Calculations on NiTeO4 in No. 14 (temperature: 750) with Boltzmann equation in r²SCAN (remark: without scattering by spins) yield an isotropic average of the lattice thermal conductivity tensor at 750 K (Boltzmann transport, r2SCAN meta-GGA) of 6.85 W/m-K, a lattice thermal conductivity along the least conductive direction at 750 K (BTE, r2SCAN) of 5.70 W/m-K and a ratio of κ_L in the most conductive direction to that in the least conductive at 750 K (Boltzmann transport, r²SCAN) of 1.57.